Formula & Space group & Functional & Rms displacement along one axis at 0 K (Y) [Å] & Rms displacement along one axis at 0 K (W) [Å] & Rms displacement along one axis at 0 K (N) [Å] \\
\hline
YWN₃ & C2/c & DFT (r2SCAN) & 0.037 & 0.027 & 0.057 \\